RbKAgF4 [Cmcm] by DFT-HSE06 → theoretical least direct gap 1.09 eV
TlCoMnS3 [P21/m] by DFT-HSE06 → theoretical least direct gap 1.32 eV